First-principles data

Crystal; Symmetry; Method; one-shot GW band gap [eV]; experiment
Sr3Al2O6; P21/c, no. 14; G0W0 from r2SCAN; 5.42; Sr3Al2O6 (Pa-3): band gap = 6.3 eV